Simulation summary

crystal; symmetry; functional; remark; result
CuAu-ordered GaInP2; P-4m2, no. 115; DFT-PBEsol; -; "unit cell volume 90.52 Å³; number of formula units Z 1"
HfNb3N4; Imm2; DFT-PBE; -; "unit cell volume 175.3 Å³; number of formula units Z 2"
MoWS2Se2; R3m, no. 160; rev-vdW-DF2; -; "conventional cell volume (hexagonal axes) 344.3 Å³; number of formula units Z 3"
Au2ZnO4; C2/c, no. 15; DFT (r2SCAN); -; "unit-cell volume (28 atoms) 335.2 Å³; volume per atom 11.97 Å³"
VW2Si2Ge; Cmmm, no. 65; DFT-PBEsol; -; volume of the conventional unit cell (12 atoms) 169.6 Å³
Pb2FeLiO6; R3, no. 146; DFT (r2SCAN); -; volume of the conventional unit cell (hexagonal axes, 30 atoms) 343.2 Å³
Hg2MnReO6; Fm-3m; DFT-PBE; not the ground state; "volume of the unit cell 495.0 Å³; number of formula units Z 4"
AlGaMn; P42/mmc, no. 131; BEEF-vdW; -; "volume of the unit cell (6 atoms) 97.18 Å³; volume per atom 16.20 Å³"
ZnHg2MgTe4; R3m, no. 160; DFT (r2SCAN); -; "unit-cell volume (hexagonal axes) 799.5 Å³; number of formula units Z 3"
InPtYb; Pnma, no. 62; DFT (r2SCAN); -; volume of the unit cell (12 atoms) 261.1 Å³
Sc4GaN5; R-3m; SevenNet-l3i5+D3(BJ) (machine-learned potential); -; "unit cell volume (hexagonal axes) 326.5 Å³; number of formula units Z 3"
SnRhMg3; Cmcm, no. 63; DFT (r2SCAN); -; cell volume V (20 atoms) 389.6 Å³
Li3GaF6; C2/c; DFT (r2SCAN); -; cell volume (Z = 12) 1200 Å³
ordered In0.25Al0.75As; Pmm2, no. 25; GFN1-xTB (tight binding); -; "volume of the conventional unit cell 180.7 Å³; number of atoms in the cell 8; volume per atom 22.59 Å³"
GaSc4S2; Cmcm, no. 63; DFT (r2SCAN); -; "cell volume 548.5 Å³; number of formula units Z 4"
Ga2ZnMg3Tm3; P-62m, no. 189; DFT (r2SCAN); -; "cell volume 193.9 Å³; number of formula units Z 1"
BaCaP2Te3Se3; P1, no. 1; rev-vdW-DF2; -; "conventional cell volume 301.3 Å³; number of formula units Z 1"
Zn3H2I4; C2/c, no. 15; hybrid DFT (HSE06); -; "unit cell volume (36 atoms) 1192 Å³; volume per atom 33.12 Å³"
wurtzite gallium(III) antimonide; P63mc, no. 186; DFT-PBEsol; -; "volume of the unit cell 114.0 Å³; number of atoms in the cell 4; volume per atom 28.50 Å³"
MgMnGe; P-62m; DFT (r2SCAN); -; "volume of the unit cell 155.4 Å³; number of atoms in the cell 9"
ordered Hf0.5Ti0.5O2; I-4m2, no. 119; DFT (LDA); -; "cell volume V 147.6 Å³; number of atoms in the cell 12; volume per atom 12.30 Å³"
C2H9CoNO7P2; P-1, no. 2; r2SCAN+U+rVV10; -; "cell volume V 384.6 Å³; number of formula units Z 2; volume per atom 8.740 Å³"
Os3PtAl4; Pmmm; DFT (r2SCAN); -; "unit cell volume 108.8 Å³; number of atoms in the cell 8"
HfCaN2O8; P-3, no. 147; DFT-PBEsol; -; "volume of the conventional unit cell (Z = 1) 129.1 Å³; volume per atom 10.76 Å³"
Tl3SO4F; P-43m; DFT (r2SCAN); -; "cell volume 173.1 Å³; number of atoms in the cell 9"
KBaSb; P4/nmm; hybrid DFT (HSE06); -; "unit cell volume (Z = 2) 299.1 Å³; volume per atom 49.85 Å³"
Al14Ca11O32; C2, no. 5; DFT (r2SCAN); -; "cell volume (114 atoms) 1726 Å³; volume per atom 15.14 Å³"
MgGa2O4; R3m; DFT (r2SCAN); -; cell volume V (hexagonal axes, Z = 6) 430.1 Å³
Ta4Nb3Mo4; C2/m; DFT (r2SCAN); -; "unit cell volume 375.1 Å³; number of atoms in the cell 22"
CdHgZn2Te4; P-4m2; DFT (r2SCAN); -; volume of the conventional unit cell (8 atoms) 254.5 Å³
K3CdNp2O9; P-3m1; DFT (r2SCAN); -; "unit cell volume 228.9 Å³; number of atoms in the cell 15"
NiLa2O4; Immm, no. 71; r2SCAN+U; -; volume of the unit cell (14 atoms) 203.0 Å³